Computed values

At the r2SCAN+rVV10 level, As2 Sr2 Zn1 (space group Cmc2_1) shows an rms atomic displacement of strontium per Cartesian direction at 298 K of 0.104 angstrom, an rms atomic displacement of zinc per Cartesian direction at 298 K of 0.116 angstrom and an rms atomic displacement of arsenic per Cartesian direction at 298 K of 0.095 angstrom.
At the r²SCAN level, C3 Nb2 Ti2 (space group C2/m) shows an rms atomic displacement of titanium per Cartesian direction at 298 K of 0.053 angstrom, an rms atomic displacement of niobium per Cartesian direction at 298 K of 0.051 angstrom and an rms atomic displacement of carbon per Cartesian direction at 298 K of 0.060 angstrom.
At the r²SCAN level, neodymium aluminum borate (NdAl3(BO3)4) (space group C2/c) shows an rms atomic displacement of neodymium per Cartesian direction at 298 K of 0.070 angstrom, an rms atomic displacement of aluminum per Cartesian direction at 298 K of 0.059 angstrom, an rms atomic displacement of boron per Cartesian direction at 298 K of 0.063 angstrom and an rms atomic displacement of oxygen per Cartesian direction at 298 K of 0.072 angstrom.
According to r²SCAN, Cu1 Ge2 Hf1 (space group P4/nmm) has an rms atomic displacement of hafnium per Cartesian direction at 298 K of 0.064 angstrom, an rms atomic displacement of copper per Cartesian direction at 298 K of 0.083 angstrom and an rms atomic displacement of germanium per Cartesian direction at 298 K of 0.074 angstrom.